Simulation summary

RhTe in P6$_{3}$/mmc
functional: r²SCAN
spectral width of the indefinite-permittivity range: 0.00 eV
mean imaginary part of the interband dielectric function from 800 to 2500 nm: 30

LuScAl4S8 in C2/m
functional: r²SCAN
softest optical mode frequency at q = 0 (negative if unstable): 88.58 cm⁻¹

TlHBr in Immm
functional: r²SCAN
softest optical mode frequency at q = 0 (negative if unstable): 22.07 cm⁻¹
mean electronic dielectric constant ε$_{∞}$: 3.534
isotropically averaged refractive index n(λ → ∞): 1.880

Cu2Ga2TeS3 in C2
functional: r²SCAN
hole Fröhlich mass: 0.56 m₀
m$_{e}$* (Fröhlich model): 0.15 m₀

Rb$_{2}$YbNb$_{2}$O$_{7}$ in I4/mmm
functional: r²SCAN
E$_{f}$: -2.83 eV atom⁻¹

In$_{3}$SbSe$_{2}$ in I4/mmm
functional: r2SCAN+rVV10
mean Bader charge on indium atoms: 0.77 e
mean Bader charge on antimony atoms: -0.46 e
mean Bader charge on selenium atoms: -0.92 e

Cu$_{2}$ScInO$_{4}$ in P$\bar{3}$m1, substitutional magnesium impurity at the indium site, in the growth that favours it most
functional: r2SCAN with HSE06 band edges
remark: further charges may be stable
formation energy at the VBM for charge state -1: 1.00 eV

CoSi$_{64}$ in P$\bar{4}$3m
functional: r²SCAN
electronic density of states at the Fermi level N(E$_{F}$): 0.040 per eV per atom

La2Au3Sn in Pmm2, 119Sn Mössbauer spectrum
functional: r²SCAN
Sn isomer shift δ (vs. CaSnO$_{3}$ or SnO$_{2}$): 1.88 mm/s
ΔE$_{Q}$(Sn): -1.08 mm/s
V$_{zz}$ at the Sn nucleus: 12.7 ×10²¹ V/m²
asymmetry parameter of the electric field gradient at Sn: 0.34

LaAgMo$_{2}$O$_{8}$ in I$\bar{4}$, at 15 GPa
functional: RS-DDH+SOC
calculated E$_{g}$ (direct): 3.548 eV

Ba$_{2}$MgAg$_{2}$ in P4/mbm
functional: r²SCAN
volume: 33.7 Å^3/atom

NaCuPuTeSe$_{2}$ in P2$_{1}$/m
functional: r2SCAN+rVV10
mean Bader charge on sodium atoms: 0.87 e
mean Bader charge on copper atoms: 0.21 e
mean Bader charge on plutonium atoms: 1.74 e
mean Bader charge on tellurium atoms: -0.59 e
mean Bader charge on selenium atoms: -1.11 e

Sc$_{4}$RuPd$_{3}$ in P4/mmm
functional: vdW-DF2
DOS near E$_{F}$ (about ±0.4 eV): 0.595 states/eV per atom

Rb$_{2}$Hg$_{3}$S$_{4}$ in Ibam, mercury vacancy, site 8g at 0 0.34 0.25
functional: r2SCAN+rVV10 with HSE06 band edges
remark: further charges may be stable
no. of unpaired e⁻ (charge +3): 1
no. of unpaired e⁻ (charge +2): 0.00
no. of unpaired e⁻ (charge 0): 0.00
no. of unpaired e⁻ (charge -2): 0.00

In$_{7}$GaSe$_{4}$S$_{4}$ in P3m1, +1.5% uniaxial strain along [0001]
functional: r2SCAN+D3(BJ)
hole effective mass (harmonic mean over directions): 0.378 m₀
strain energy per atom: 0.497 meV/atom
tension-positive uniaxial stress: 0.436 GPa

SnPb$_{3}$S$_{2}$Se$_{2}$ in Cm
functional: GGA-PBEsol
bulk modulus: 55 GPa

MgPbZn$_{4}$Te$_{6}$ in P3m1
functional: GGA-PBEsol
effective mass of electrons: 0.68 m₀

Zr2CrAu in Fm-3m, on the lattice of Zr2MoAu
functional: HSE12s
calculated VBM–CBM gap: 0.00 eV

LiSrCuF6 in P312, +2.25% uniaxial strain along [1-100], other dimensions held
functional: SevenNet-0 (machine-learned potential)
strain energy per atom: 1.479 meV/atom
tension-positive uniaxial stress: 1.477 GPa

BSe in R-3m, at 600 K
functional: r2SCAN+rVV10
phonon thermal conductivity (κ$_{ph}$): 41 W m⁻¹ K⁻¹
lattice thermal conductivity without isotope scattering: 59 W m⁻¹ K⁻¹
lattice thermal conductivity at a grain size of 100 nm: 23 W m⁻¹ K⁻¹
thermal diffusivity due to phonons: 18 mm²/s
volumetric specific heat at constant volume: 2.30 MJ/(m³ K)
anharmonic phonon linewidth as a percentage of phonon frequency (weighted by heat capacity): 0.48

UBC in Cmcm
functional: r²SCAN
net spin moment: 0.00 μB per atom

C$_{14}$H$_{10}$O$_{6}$U in C2/m
functional: r2SCAN+rVV10
average on-site force constant of U: 776 N/m
average on-site force constant of H: 230 N/m
average on-site force constant of C: 799 N/m
average on-site force constant of O: 351 N/m

K2NpF8 in I4/mmm
functional: r2SCAN+U
net spin moment: 0.09 μB per atom

PbFeNpO6 in P-31c
functional: r2SCAN+U
m$_{h}$ (∥ ab): 3.7 m₀
c-axis hole mass m$_{h}$,c: 1.5 m₀